DFT results

compound; symmetry; case; functional; surface energy per unit area [J m⁻²]
Sc2VMoC4; R-3m; (01-12) surface; DFT-r2SCAN; 1.85
GaSiSe(0001) surface; R-3m, No. 166; -; r2SCAN+D4; 0.11
Ba2SiTe4(001) surface; P21/m, No. 11; Ba termination above Te; r2SCAN+rVV10; 0.40
Fe2Pt3Al(101) surface; P4/mmm, No. 123; -; DFT-r2SCAN; 1.97
CsAuSe2S(001) surface; C2/c, No. 15; 14.1 Å thick; DFT-r2SCAN; 0.11
Ba5SrO6(10-1) surface; C2/m, No. 12; Ba5SrO6 termination above Ba5SrO6; DFT-r2SCAN; 0.43
Bi15Po2O16Cl15(001) surface; P4mm, No. 99; -; r2SCAN+rVV10; 0.17
Dy2Ni3B6(221) surface; Cmmm, No. 65; 2 B termination above B; DFT-r2SCAN; 1.96